Simulation summary

We ran GGA-PBEsol on Hf2N2S (space group P63/mmc) and found that its unit cell volume is 138.4 Å³, its number of formula units Z is 2 and its volume per atom is 13.84 Å³. When zinc silicon phosphide (ZnSiP$_{2}$) (space group Pna2$_{1}$) is calculated with vdW-DF2, the unit cell volume (Z = 4) is 329.0 Å³ and the volume per atom is 20.56 Å³.